First-principles data

NbZr3N4 [No. 65] was studied in GGA-PBEsol, where its unit cell volume (16 atoms) equals 183.1 Å³. ZrTiS3Se [P3m1] was studied in rev-vdW-DF2, where its unit cell volume (6 atoms) equals 128.4 Å³. InSe (indium monoselenide) [No. 58] was studied in PET-OMat-S (machine-learned potential) (remark: doubtful: it relaxed to a cell whose proportions differ from the given one's by over 8%), where its unit cell volume equals 232.0 Å³ and its number of formula units Z equals 4. RbB4N4 [No. 187] was studied in r²SCAN, where its unit cell volume equals 179.2 Å³ and its number of atoms in the cell equals 9. CoTi3B2 [No. 156] was studied in r²SCAN, where its unit cell volume equals 72.60 Å³ and its number of formula units Z equals 1. Within DFT-LDA, zinc blende strontium oxide [No. 216] is found to have a unit cell volume (8 atoms) of 165.9 Å³. GaInTl2Se4 [No. 121] was studied in MACE-MPA-0 (machine-learned potential), where its unit cell volume equals 466.5 Å³ and its number of atoms in the cell equals 16. Ge3TiO8 [C2/m] was studied in rigid-ion Morse (force field), where its unit cell volume (24 atoms) equals 231.8 Å³. VSrN2 [No. 129] was studied in r2SCAN+rVV10, where its unit cell volume equals 109.8 Å³, its number of formula units Z equals 2 and its volume per atom equals 13.72 Å³. Within PET-MAD-S 1.6 (machine-learned potential), YGa3 [Pm-3m] is found to have a unit cell volume (4 atoms) of 77.21 Å³. zinc blende boron phosphide was studied in DFT-LDA, where its unit cell volume equals 90.72 Å³ and its number of atoms in the cell equals 8. Cr6Ti6Ge3SiSb2 [No. 174] was studied in GGA-PBEsol, where its unit cell volume equals 263.0 Å³, its number of formula units Z equals 1 and its volume per atom equals 14.61 Å³.